With mTASK, we obtain for rhombohedral AgTaWO6 (R3) a calculated difference between the minimum direct gap and the fundamental gap in mTASK of 0.05 eV.